First-principles data

Ca3Be2TiSi2As6O20 in P-3c1 by DFT (r2SCAN) → shear modulus of elasticity 39.3 GPa, elastic modulus 98.5 GPa, Poisson's ratio ν 0.25, calculated density 3.66 g cm⁻³, K 65.8 GPa, elastic anisotropy index Aᵁ 0.51
brannerite-type V2CdO6 in C2/m, #12 by GW (G0W0@PBEsol) → calculated direct gap Eg,dir 3.832 eV
Bi3SbS6 in P21/m, #11 by r2SCAN+rVV10 shifted to the HSE06 gap → refractive index at 589 nm at 11° to the c axis 3.78, RI at 589 nm (vibration direction 28° from a) 4.19, b-axis refractive index at 589 nm 4.70
ZnPtCa in P63/mmc, #194 by DFT (r2SCAN) → density of electronic states at εF 0.36 per eV per atom